{"compound": "LiFeP2O7", "space_group": "P21", "method": "r2SCAN+U", "conventional cell volume (Z = 2) [Å³]": 258.3}
{"compound": "BiScTe3", "space_group": "Cm", "method": "PET-MAD-S 1.6+D3(BJ) (machine-learned potential)", "conventional cell volume (10 atoms) [Å³]": 319.1, "volume per atom [Å³]": 31.91}
{"compound": "BaAg2GeS4", "space_group": "I222", "method": "DFT (r2SCAN)", "conventional cell volume [Å³]": 382.4, "number of formula units Z": 2}
{"compound": "ordered In0.25Ga0.75Se", "space_group": "P3m1", "method": "PBE+D3(BJ)", "conventional cell volume [Å³]": 204.4, "number of atoms in the cell": 8}